DFT results

compound & symmetry & method & plasma energy ħω_p [eV] & square root of the mean-square Fermi velocity [×10⁵ m/s] & bulk resistivity × electron mean free path [×10⁻¹⁶ Ω m²] & min. plasma freq. [eV] & maximum Drude plasma frequency [eV] & resistivity–mean free path product along the best axis [×10⁻¹⁶ Ω m²] \\
\hline
La2RuCuN & P4/mmm & r2SCAN & 4.09 & 6.03 & 18.5 & 3.99 & 4.28 & 18.4 \\
strontium rhodium boride (Sr2Rh5B4) & Fmmm & r2SCAN & 3.27 & 3.70 & 19.7 & 3.08 & 3.41 & 17.9 \\
CaY2Ga2 intermetallic & P4/mbm & r2SCAN & 2.52 & 3.28 & 26.7 & 1.63 & 3.70 & 13.3 \\
ZrPd7Sn2 intermetallic & I4/mmm & r2SCAN & 3.99 & 6.10 & 20.2 & 3.64 & 4.15 & 18.3 \\